Calculated properties

At the DFT-PBEsol level, LiRbS in P4/nmm shows a thermal pressure coefficient at 300 K (PBEsol) of 2.24 MPa/K and an isentropic temperature-pressure coefficient (PBEsol, 300 K) of 15.9 K/GPa.
According to DFT-PBEsol, Tc3Zr3Si2B in P-62m has a thermal pressure coefficient at 300 K (PBEsol) of 3.87 MPa/K.
According to DFT-PBEsol, LaVTcB6 in Imm2 has a thermal pressure coefficient at 300 K (PBEsol) of 4.12 MPa/K.
At the DFT-PBEsol level, BeIr3Zr3P2 in P-62m shows a thermal pressure coefficient at 300 K (PBEsol) of 4.81 MPa/K and an abs((∂p/∂T)_V) (PBEsol, 300 K) of 4.81 MPa/K.
At the DFT-PBEsol level, TiP2 in P4/nmm shows a thermal pressure coefficient at 300 K (PBEsol) of 4.25 MPa/K.
According to DFT-PBEsol, Ru2SrP2 in I4/mmm has a thermal pressure coefficient at 300 K (PBEsol) of 2.22 MPa/K.
According to DFT-PBEsol, Zr3O in P6322 has a thermal pressure coefficient at 300 K (PBEsol) of 3.04 MPa/K and a PBEsol magnitude of the mean linear thermal expansivity at T = 300 K of 7.2 ppm/°C.